Calculated properties

At the r²SCAN level, O4TaY in P2_1/c shows a rms displacement along one axis at 0 K (Y) of 0.036 Å, a rms displacement along one axis at 0 K (Ta) of 0.027 Å and a rms displacement along one axis at 0 K (O) of 0.055 Å.

At the r²SCAN+U level, CoO6TiY2 in P2_1/c shows a rms displacement along one axis at 0 K (Y) of 0.037 Å, a rms displacement along one axis at 0 K (Co) of 0.039 Å, a rms displacement along one axis at 0 K (Ti) of 0.038 Å and a rms displacement along one axis at 0 K (O) of 0.055 Å.

At the r²SCAN level, BiO4Y in P2_1/c shows a rms displacement along one axis at 0 K (Y) of 0.036 Å, a rms displacement along one axis at 0 K (Bi) of 0.027 Å and a rms displacement along one axis at 0 K (O) of 0.058 Å.

At the r²SCAN+rVV10 level, 4H-SnSe2 in P63mc shows a rms displacement along one axis at 0 K (Sn) of 0.039 Å and a rms displacement along one axis at 0 K (Se) of 0.043 Å.

According to r²SCAN+U+rVV10, CdI2-type I2V has a rms displacement along one axis at 0 K (V) of 0.048 Å and a rms displacement along one axis at 0 K (I) of 0.042 Å.

According to r²SCAN+rVV10, AsCaSbSrZn in Cmc2_1 has a rms displacement along one axis at 0 K (Sr) of 0.046 Å, a rms displacement along one axis at 0 K (Ca) of 0.051 Å, a rms displacement along one axis at 0 K (Zn) of 0.050 Å, a rms displacement along one axis at 0 K (Sb) of 0.039 Å and a rms displacement along one axis at 0 K (As) of 0.042 Å.

According to r²SCAN, BeF4Tl2 in Pnma has a rms displacement along one axis at 0 K (Tl) of 0.047 Å, a rms displacement along one axis at 0 K (Be) of 0.067 Å and a rms displacement along one axis at 0 K (F) of 0.084 Å.

According to r²SCAN, N8Ti7Zr in Fm-3m has a rms displacement along one axis at 0 K (Zr) of 0.030 Å, a rms displacement along one axis at 0 K (Ti) of 0.040 Å and a rms displacement along one axis at 0 K (N) of 0.049 Å.

According to r²SCAN, SeZr in Pnma has a rms displacement along one axis at 0 K (Zr) of 0.035 Å and a rms displacement along one axis at 0 K (Se) of 0.038 Å.

At the r²SCAN level, Si3Tc5 in I4/mcm shows a rms displacement along one axis at 0 K (Tc) of 0.034 Å and a rms displacement along one axis at 0 K (Si) of 0.047 Å.

At the r²SCAN+U level, CrIrO6Sn in P4_2nm shows a rms displacement along one axis at 0 K (Cr) of 0.035 Å, a rms displacement along one axis at 0 K (Sn) of 0.029 Å, a rms displacement along one axis at 0 K (Ir) of 0.024 Å and a rms displacement along one axis at 0 K (O) of 0.051 Å.

At the r²SCAN level, F6Ga3O6RbSe2 in P6_3mc shows a rms displacement along one axis at 0 K (Rb) of 0.067 Å, a rms displacement along one axis at 0 K (Ga) of 0.039 Å, a rms displacement along one axis at 0 K (Se) of 0.039 Å, a rms displacement along one axis at 0 K (O) of 0.062 Å and a rms displacement along one axis at 0 K (F) of 0.063 Å.

At the r²SCAN+U level, CoMnO6Sc2 in P2_1/c shows a rms displacement along one axis at 0 K (Co) of 0.039 Å, a rms displacement along one axis at 0 K (Mn) of 0.034 Å, a rms displacement along one axis at 0 K (Sc) of 0.043 Å and a rms displacement along one axis at 0 K (O) of 0.054 Å.

According to r²SCAN+U, Sr3CoIrO6 in C2/c has a rms displacement along one axis at 0 K (Sr) of 0.038 Å, a rms displacement along one axis at 0 K (Co) of 0.046 Å, a rms displacement along one axis at 0 K (Ir) of 0.026 Å and a rms displacement along one axis at 0 K (O) of 0.058 Å.

At the r²SCAN level, MnP-type TeZr shows a rms displacement along one axis at 0 K (Zr) of 0.037 Å and a rms displacement along one axis at 0 K (Te) of 0.035 Å.

According to r²SCAN+rVV10, SiTe2 in Ibam has a rms displacement along one axis at 0 K (Si) of 0.054 Å and a rms displacement along one axis at 0 K (Te) of 0.048 Å.

According to r²SCAN+U, MgMnO4Si in Pnma has a rms displacement along one axis at 0 K (Mg) of 0.051 Å, a rms displacement along one axis at 0 K (Mn) of 0.043 Å, a rms displacement along one axis at 0 K (Si) of 0.041 Å and a rms displacement along one axis at 0 K (O) of 0.054 Å.

At the r²SCAN+rVV10 level, La2Se4Zn in Fd-3m shows a rms displacement along one axis at 0 K (La) of 0.040 Å, a rms displacement along one axis at 0 K (Zn) of 0.051 Å and a rms displacement along one axis at 0 K (Se) of 0.047 Å.

At the r²SCAN level, AgCoS2 in P63/mmc shows a rms displacement along one axis at 0 K (Ag) of 0.052 Å, a rms displacement along one axis at 0 K (Co) of 0.036 Å and a rms displacement along one axis at 0 K (S) of 0.044 Å.

According to r²SCAN, NbFe6Ge6 in P6/mmm has a rms displacement along one axis at 0 K (Nb) of 0.036 Å, a rms displacement along one axis at 0 K (Fe) of 0.039 Å and a rms displacement along one axis at 0 K (Ge) of 0.039 Å.

According to r²SCAN, ScF3 in R-3c has a rms displacement along one axis at 0 K (Sc) of 0.042 Å and a rms displacement along one axis at 0 K (F) of 0.072 Å.

According to r²SCAN, RuSSe in P2_13 has a rms displacement along one axis at 0 K (Ru) of 0.030 Å, a rms displacement along one axis at 0 K (Se) of 0.033 Å and a rms displacement along one axis at 0 K (S) of 0.042 Å.

At the r²SCAN level, B3CoV in Cmcm shows a rms displacement along one axis at 0 K (V) of 0.034 Å, a rms displacement along one axis at 0 K (Co) of 0.035 Å and a rms displacement along one axis at 0 K (B) of 0.051 Å.

According to r²SCAN, Cs3H5Zn in I4/mcm has a rms displacement along one axis at 0 K (Cs) of 0.054 Å, a rms displacement along one axis at 0 K (Zn) of 0.057 Å and a rms displacement along one axis at 0 K (H) of 0.172 Å.